formula & symmetry & functional & result \\
\hline
Cd₄Te₃Se & Pmm2 & r2SCAN+rVV10 & conventional cell volume 263.6 Å³; number of formula units Z 1 \\
AlAsO₃ & R3̄ & PBE0 & cell volume V (hexagonal axes, 30 atoms) 435.3 Å³; volume per atom 14.51 Å³ \\
tetragonal CaSi₂ & - & PBEsol & unit cell volume (12 atoms) 240.3 Å³ \\
MnFe₄Ni₃ & C2 & MEAM (force field) & conventional cell volume (16 atoms) 186.5 Å³ \\
Gd₄ON₃ & Cmmm & r2SCAN & unit cell volume 241.9 Å³; number of atoms in the cell 16 \\
α-MnS & Fm3̄m & r2SCAN & cell volume (8 atoms) 138.0 Å³ \\
Li2NiNCl & P4/mmm & r2SCAN & unit-cell volume (5 atoms) 68.45 Å³; volume per atom 13.69 Å³ \\
YGaN₂ & P3m1 & PBE & conventional cell volume (Z = 1) 60.57 Å³ \\
Mg₃Zn₂S₃Se₂ & R3m & r2SCAN & cell volume V (hexagonal axes) 682.6 Å³; number of formula units Z 3 \\
In₂Ga₅P₇ & I4̄m2 & PET-OMAD-S (machine-learned potential) & unit cell volume (Z = 2) 603.3 Å³; volume per atom 21.55 Å³ \\
SiC & P6̄m2 & PET-OMat-S (machine-learned potential) & conventional cell volume 44.48 Å³; number of formula units Z 2 \\
Zn2BC2 & I4/mmm & r2SCAN & unit-cell volume (Z = 2) 105.5 Å³ \\
Sn₂GeSiO₈ & C2 & PBEsol & unit cell volume 385.7 Å³; number of formula units Z 2; volume per atom 16.07 Å³ \\
TiTaNb₂ & Fm3̄m & r2SCAN & cell volume 285.4 Å³; number of atoms in the cell 16 \\
D022-TiGa3 & I4/mmm & SevenNet-l3i5 (machine-learned potential) & cell volume (8 atoms) 127.6 Å³ \\
Ru₂PtNi & Pmm2 & MACE-MPA-0 (machine-learned potential) & unit-cell volume (Z = 1) 54.84 Å³ \\
W4MnSi2 & C2/m & r2SCAN & volume of the unit cell (Z = 2) 200.9 Å³ \\
TiSe2 & P42/mnm & LDA & volume of the unit cell 128.1 Å³; number of atoms in the cell 6 \\
HgGa₄P₄S & R3m & r2SCAN & unit cell volume (hexagonal axes) 634.5 Å³; number of formula units Z 3 \\
Ba₂Se₂S & P1̄ & PET-OMat-S (machine-learned potential) & unit-cell volume (5 atoms) 169.6 Å³ \\
Cu₂CrGeSe₄ & I4̄2m & r2SCAN & cell volume 354.6 Å³; number of formula units Z 2 \\
Pb4S3Te & C2/m & PBEsol & cell volume 439.3 Å³; number of formula units Z 2; volume per atom 27.46 Å³ \\
Co3O3(OH) & Pm & r2SCAN+U & unit cell volume (Z = 1) 75.12 Å³ \\
Cr₃NbHf₂N₆ & P3m1 & PBEsol & unit cell volume (12 atoms) 117.6 Å³ \\